Calculated properties

With DFT (r2SCAN), we obtain for the point defect Br_O in amorphous Hf₁₈.₁₈N₁₈.₁₈O₄₅.₄₅Si₁₈.₁₈ (site average) (remark: the same calculation in HSE06 failed its lab check in oxides; a learned potential made the glass) a (0/+1) donor level above the valence band of 2.55 eV, a (−1/0) acceptor level above the valence band of 2.69 eV and a (−1/+1) transition level above the valence band of 2.62 eV.